1. GaAlP2 (space group P-4m2), +3.6% biaxial strain in the (110) plane: PBEsol on HSE06 bands with spin–orbit coupling (remark: doubtful) out-of-plane electron mobility at 300 K under in-plane strain 152.6 cm²/Vs
2. C2GeSi (space group No. 160), +2.4% biaxial strain parallel to (0001): PBEsol on HSE06 bands with spin–orbit coupling (remark: doubtful) out-of-plane electron mobility at 300 K under in-plane strain 703.8 cm²/Vs, Tr(μ_h)/3 at T = 300 K 319.7 cm²/Vs, μ_p (∥ strained plane, avg., 300 K) 450.1 cm²/Vs, μ_p normal to the strained plane at 300 K 59.00 cm²/Vs
3. antifluorite Be2C, +1.6% biaxial strain parallel to (001): PBEsol on HSE06 bands with spin–orbit coupling (remark: doubtful) out-of-plane electron mobility at 300 K under in-plane strain 960.9 cm²/Vs